Sc2Co2Ge [C2/c]
functional: HSE06
calculated E_g: 0.00 eV

antiperovskite Co3GaN
functional: r2SCAN
Im ε_inter at ħω = 0.5 eV: 22
Im ε_inter at ħω = 0.75 eV: 15
Im ε_inter at ħω = 1 eV: 16
Im ε_inter at ħω = 1.25 eV: 21
Im ε_inter at ħω = 1.5 eV: 29
Im ε_inter at ħω = 2 eV: 19

ZnGeSe2 [R3m]
functional: rev-vdW-DF2
lowest ω_opt(Γ) (< 0 if imaginary): 37.79 cm-1

Si5C [P3m1, no. 156], under 2 GPa pressure
functional: PBEsol
remark: without LO-TO splitting
ω_max(Γ): 726 cm-1

Hf2ZrNiPd3As4 [Pm, no. 6]
functional: r2SCAN
DOS(E_F): 0.11 per eV per atom

Zr5Ti7O24 [Pc, no. 7], point defect V_Ti, position 2a, x/a = 0.35, y/b = 0.08, z/c = 0.75
functional: HSE06
(4+/3+) CTL above the VBM: 0.67 eV
(4+/3+) CTL below the CBM: 4.17 eV
(+/0) CTL above the VBM: 1.52 eV
donor ionization energy (+/0): 3.32 eV
(0/4-) CTL above the VBM: 1.94 eV
(0/4-) CTL below the CBM: 2.89 eV

PtScTaO6 [P42nm, no. 102]
functional: r2SCAN
mean Pt Bader volume: 12.5 Å3
mean Sc Bader volume: 8.4 Å3
mean Ta Bader volume: 9.1 Å3
mean O Bader volume: 12.4 Å3

TaTe2H [R3m, no. 160]
functional: MS-PBEl
remark: doubtful
orientationally averaged effective hole mass (harmonic average): 0.401 mₑ

Ta2W, (001)-cut slab, thickness ≈ 10 Å, Nb substituted for the outermost Ta
functional: vdW-DF3-opt2
calculated E_g: 0.00 eV

monoclinic HfO2 [P21/c, no. 14], H_i–F_O complex
functional: r2SCAN
metastable (2+/+) CTL above the VBM: 4.33 eV
metastable (+/0) CTL above the VBM: 1.59 eV
metastable acceptor ionization energy (0/-): 4.78 eV
metastable (-/2-) CTL above the VBM: 4.65 eV

PtAg8Au2 [Immm]
functional: r2SCAN
electronic density of states N(E_F) with SO coupling: 0.28 per eV per atom

CaYON [P4/mmm, no. 123]
functional: r2SCAN
distance to the convex hull: 51 meV atom⁻¹
energy of cohesion: 6.00 eV per atom
ρ_calc: 4.63 g/cc

HfSiO4 [I41/amd, no. 141], V_Hf–Si_Hf complex
functional: r2SCAN
remark: the host may rearrange around Si_Hf–v_Hf(+2); the host may rearrange around v_Hf(+2)
pairing energy (Si_Hf⁰ + V_Hf²⁺ ⇌ (Si_Hf-V_Hf)²⁺, positive means attraction): 2.30 eV

Fe4Ni2AlGa [P-4m2, no. 115], 1/1 SL
functional: PBEsol
average volume per atom: 11.3 Å^3/atom

ZnF2 (120) surface [Pbcn, no. 60]
functional: r2SCAN
surface energy σ: 0.68 J m⁻²

VPdGe2 [P21/m, no. 11], double counting: fixed, bands: pbesol, kelvin: 600
functional: PBEsol+DMFT at 600 K with a fixed double counting, paramagnetic
E_g (DMFT, paramagnetic): 0.0 eV
mass renormalisation factor within DMFT: 1.50
Sommerfeld coefficient γ per formula unit from DMFT: 8.3 mJ/(mol K²)
largest screened local moment along one axis from paramagnetic DMFT: 0.66 μ_B
maximum root-mean-square z component of the instantaneous local moment in DMFT: 2.06 μ_B